Q: What does r2SCAN meta-GGA give for BMnTa (Cmcm, No. 63)?
A: The cell volume is 146.0 Å³, the number of formula units Z is 4 and the volume per atom is 12.17 Å³.

Task: estimate the DFT (PBEsol) result for PbS₂Sn (R3̄m, No. 166).
Answer: unit cell volume (hexagonal axes) 294.7 Å³, number of atoms in the cell 12 and volume per atom 24.56 Å³